Calculated properties

## TlPbF₃ (space group R3c, rhombohedral)
r2SCAN results
net moment per formula unit: 0.00 μB

## chromium sulfur bromide (CrSBr) (space group Pmmn, orthorhombic)
v2-sregTM results
net moment per formula unit: 3.0 μB

## YInS₃ (space group P2₁/m, monoclinic)
HSE06+D3 results
net moment per formula unit: 0.00 μB

## Y₄GaS₃ (space group I4/mmm, tetragonal)
r2SCAN results
net moment per formula unit: 0.00 μB

## laitakarite (Bi₄Se₃) (space group R3̄m, rhombohedral)
optB86b-vdW results
net moment per formula unit: 0.00 μB

## TiCuGe2 (space group P4/nmm)
r2SCAN results
net moment per formula unit: 0.00 μB

## CsZnPuSe₃ (space group Cmcm, orthorhombic)
r²SCAN+rVV10 results
net moment per formula unit: 5.00 μB

## CoIr₂Ge₄ (space group C2/m, monoclinic)
AM05 results
net moment per formula unit: 0.38 μB

## BaZn₃Mn₄O₁₂ (space group Im3̄, cubic)
r2SCAN results
remark: another spin order may be lower
net moment per formula unit: 12.0 μB

## KPO2F2 (space group Pnma)
r2SCAN results
net moment per formula unit: 0.00 μB

## Mn₅Cl₈ (space group P3̄m1, trigonal)
r²SCAN+U+rVV10 results
net moment per formula unit: 5.00 μB

## Mg3Pt4Ga (space group I4/mmm)
r2SCAN results
net moment per formula unit: 0.00 μB

## Cs₂Ta₃ReO₁₂ (space group P4₃32, cubic)
r2SCAN results
net moment per formula unit: 0.00 μB

## Ni2FeO2(BO3) (space group Pbam)
r²SCAN+U results
net moment per formula unit: 3.00 μB

## Th₂Te₂BrCl₃ (space group Cm, monoclinic)
r²SCAN+rVV10 results
net moment per formula unit: 0.00 μB

## 8H-SiC (space group P63mc)
r²SCANh results
net moment per formula unit: 0.00 μB

## TlBrF (space group Pm, monoclinic)
r2SCAN results
net moment per formula unit: 0.00 μB

## Rh2VGe (space group I4/mmm)
r2SCAN results
remark: the magnetic order is undecided
net moment per formula unit: 1.39 μB

## La2GeS (space group R-3m)
r²SCAN+rVV10 results
net moment per formula unit: 0.00 μB

## CsNaAu (space group Cmcm, orthorhombic)
r2SCAN results
net moment per formula unit: 0.00 μB

## Sc4Sn3S12 (space group P2/m)
r2SCAN results
net moment per formula unit: 0.00 μB

## URuGa (space group P6̄2m, hexagonal)
BEEF-vdW results
net moment per formula unit: 1.86 μB

## VAl₃B₄ (space group R3̄m, rhombohedral)
r2SCAN results
net moment per formula unit: 0.00 μB

## ZrMnGe (space group I4/mmm, tetragonal)
LDA results
remark: other calculations of this phase find no net moment
net moment per formula unit: 2.73 μB

## WNi₈Sb (space group R3̄m, rhombohedral)
r2SCAN results
net moment per formula unit: 0.00 μB

## Mn₄Co₄BiSb₃ (space group P4̄3m, cubic)
PBEsol results
remark: another spin order may be lower
net moment per formula unit: 12.0 μB

## C36 TaCo2 (space group P63/mmc)
r2SCAN results
net moment per formula unit: 3.3 μB

## Na₂TlNpCl₆ (space group R3, rhombohedral)
r²SCAN+rVV10 results
net moment per formula unit: 4.0 μB

## Bi15Sc16RuO48 (space group R3)
r2SCAN results
remark: the magnetic order is undecided
net moment per formula unit: 5.00 μB

## Ti₄Mn₂Ag₃O₁₃ (space group C2/m, monoclinic)
PBE+U results
remark: another spin order may be lower
net moment per formula unit: 7.00 μB

## lanthanum tantalum oxynitride (LaTaON₂) (space group I2₁2₁2₁, orthorhombic)
r²SCAN+rVV10 results
net moment per formula unit: 0.00 μB

## BiSc₇In₂₄S₄₈ (space group R3, rhombohedral)
r²SCANh results
net moment per formula unit: 0.00 μB